First-principles data

SrAu$_2$AgGe (space group Imm2, no. 44) / PET-MAD-S 1.6 (machine-learned potential) / cell volume (Z = 2) 222.0 Å³
Fe$_3$AuZn$_2$ (space group P$\bar{3}$m1, no. 164) / PBEsol / cell volume (6 atoms) 77.92 Å³ / volume per atom 12.99 Å³